Simulation summary

Calculations on ScHf6N8 (Fm-3m) with GGA-PBEsol yield a D(E) averaged from about 0.4 eV below to about 0.4 eV above E_F of 0.158 states/eV per atom.
With GAM, we obtain for GaAl3P2Sb2 (R3m) (+3.6% shear, axes [11-20] and [1-100]) a lowest optical phonon frequency at Γ (imaginary shown as negative) of 49.38 1/cm.
Calculations on KFeO2 (Pbca) with r²SCAN+U yield a hull distance of 0.0 meV atom⁻¹ and a mass density of 3.37 g/cc.
Calculations on a P-on-Ga antisite defect (P_Ga) in GaAl2P3 (Cc) with DD-RSH-CAM yield a (+/2+) double donor level above the valence band of 1.35 eV, a (+/2+) double donor level below the conduction band of 1.09 eV, a (0/+) donor level above the valence band of 1.49 eV, a (0/+) donor level below the conduction band of 0.94 eV, a (-/0) acceptor level above the valence band of 2.38 eV and a (-/0) acceptor level below the conduction band of 0.05 eV.
With r²SCAN, we obtain for vanadium in an interstitial position in diamond cubic Si a (+/2+) double donor level above the valence band of 0.20 eV and a (0/+) donor level above the valence band of 0.55 eV.
With r²SCAN, we obtain for La2AgGa (Fm-3m) a total magnetic moment per atom of 0.07 μB per atom.
Calculations on the (001) facet of RaCrS2 (P4/nmm) (film 9.1 angstroms in thickness) with GGA-PBEsol yield a D(E) averaged from about 0.2 eV below to about 0.2 eV above E_F of 0.146 states/eV per atom, a spin polarization P close to the Fermi level of 63.79 % and a maximum spin magnetic moment on a single atom of 3.233 μB.
Calculations on FePTe (P21/c) with r²SCAN yield a m* of holes at 5° from the a-axis of 1.5 m0, a hole mass along the b-axis of 1.8 m0 and a m_h* (5° from c*) of 3.8 m0.